Computed values

- MgCd2TeO6 [#225]: DFT (r2SCAN) unit cell volume 466.7 Å³, number of atoms in the cell 40
- Ga2PSb [#156]: r2SCAN+rVV10 unit cell volume 192.9 Å³, number of formula units Z 2
- Mg14MnSb [#187]: DFT (r2SCAN) unit cell volume 352.2 Å³, number of formula units Z 1
- Co3S2Br2 [P-4m2]: r2SCAN+rVV10 unit cell volume (Z = 1) 151.3 Å³
- Cs2Ag2HgAs2 [#12]: r2SCAN+rVV10 unit cell volume (Z = 2) 541.1 Å³
- Mn2O3(OH) [#4]: r2SCAN+U unit cell volume (Z = 2) 122.4 Å³
- Cs3Bi2I6Cl3 [#164]: DFT (r2SCAN) unit cell volume 610.0 Å³, number of formula units Z 1
- ferric oxide [#24]: r2SCAN+U unit cell volume (Z = 16) 878.4 Å³, volume per atom 10.98 Å³
- CsGeBrI2 [#123]: PET-MAD-S 1.6 (machine-learned potential) unit cell volume 195.9 Å³, number of formula units Z 1
- C6H2Cl4InN2S4 [Cmcm]: r2SCAN+rVV10 unit cell volume 1279 Å³, number of formula units Z 4
- lithium indium oxide [#141]: DFT (r2SCAN) unit cell volume (Z = 4) 174.4 Å³, volume per atom 10.90 Å³
- BaHf5Sn3 [#59]: DFT (r2SCAN) unit cell volume (54 atoms) 1324 Å³
- CrAlSe3 [#11]: rVV10 unit cell volume 240.9 Å³, number of formula units Z 2
- LaSnH [#63]: DFT (r2SCAN) unit cell volume 255.4 Å³, number of atoms in the cell 12
- Mn3Ge [#221]: DFT (r2SCAN) (remark: doubtful) unit cell volume (4 atoms) 54.19 Å³, volume per atom 13.55 Å³
- InGaS3 [#36]: PET-OMAD-S+D3(BJ) (machine-learned potential) unit cell volume (Z = 4) 421.0 Å³